violarite (FeNi2S4) [No. 227] by GGA-PBEsol => conventional cell volume 790.0 Å³, number of formula units Z 8